Simulation summary

At the HSE06+TS level, Nb3Si2S6F6 [Cm, monoclinic] (scheme: MBD-FI, parts: layers) shows a HSE06+TS exfoliation energy of 11.6 meV Å⁻².